When the palladium monotelluride/aluminum nitride (0001) contact is calculated with r2SCAN with HSE06 band edges (remark: this method failed its lab check), the electron barrier is 2.28 eV and the hole barrier is 3.33 eV.
When BaCa2Bi2O7 (space group I4/mmm) is calculated with HSE, the calculated band gap is 0.00 eV.
We ran r²SCAN on ZrKRb$_{2}$OF$_{5}$ (space group I4mm, No. 107) and found that its mean Bader basin volume (Rb) is 28.2 Å³, its mean Bader basin volume (K) is 17.9 Å³, its mean Bader basin volume (Zr) is 10.2 Å³, its mean Bader basin volume (O) is 20.4 Å³ and its mean Bader basin volume (F) is 17.3 Å³.
When SnCo$_{2}$Ti$_{2}$ (space group R$\bar{3}$m, No. 166) is calculated with r²SCAN, the mean interband ε2 from 800 to 2500 nm is 19.
When CrSrF$_{6}$ (space group R$\bar{3}$, No. 148) is calculated with HSE, the calculated band gap is 3.22 eV.
When NiCr$_{3}$ (space group Pm$\bar{3}$n, No. 223) is calculated with GGA-PBEsol, the lowest optical phonon at the zone centre (negative if imaginary) is 165.7 cm⁻¹, the reflectance at 589 nm is 71.36 %, the refractive index at 589 nm is 3.380, the extinction coefficient at 589 nm is 5.294, the refractive index at 193 nm is 0.901 and the extinction coefficient at 193 nm is 2.338.
We ran r²SCAN on Zn$_{3}$Ni$_{4}$Mn (space group R$\bar{3}$m, No. 166) and found that its shear modulus is 67.4 GPa, its Young's modulus is 178 GPa, its Poisson ratio is 0.32, its density is 8.58 g/cm³, its hydrostatic bulk modulus is 164 GPa and its universal anisotropy index is 3.4.
We ran r2SCAN with HSE06 band edges on calcium-site europium in CaSr$_{2}$O$_{3}$ (space group P$\bar{3}$m1, No. 164) (growth conditions giving the lowest defect formation energy) and found that its formation energy with Fermi level in mid gap is -0.67 eV.
We ran r2SCAN+rVV10 on ZrIn$_{2}$Br$_{6}$ (space group P4/mnc, No. 128) and found that its volume is 31.4 Å³/atom.
When EuAlSn (space group P63/mmc) is calculated with r²SCAN, the states at the Fermi level per eV per atom of its element (Eu 5d) is 0.23, the states at the Fermi level per eV per atom of its element (Eu 4f) is 0.19, the states at the Fermi level per eV per atom of its element (Al 3p) is 0.076, the states at the Fermi level per eV per atom of its element (Sn 5s) is 0.009 and the states at the Fermi level per eV per atom of its element (Sn 5p) is 0.068.
When argyrodite Li$_{6}$PO$_{5}$Cl is calculated with GGA-PBEsol, the volume is 10.6 Å³/atom.
We ran r2SCAN with HSE06 band edges on O vacancy in diopside (CaMgSi2O6) (space group C2/c) (site 8f at 0.14 0.25 0.68) (remark: further charges may be stable) and found that its zero phonon line (electron capture at charge +1) is 3.90 eV, its relaxation energy (electron capture at charge +1) is 1.55 eV, its mean phonon energy (electron capture at charge +1) is 73 meV, its lower bound on the Huang Rhys factor (electron capture at charge +1) is 21.2, its classical barrier to nonradiative capture (electron capture at charge +1) is 0.89 eV and its emission peak if radiative (electron capture at charge +1) is 2.35 eV.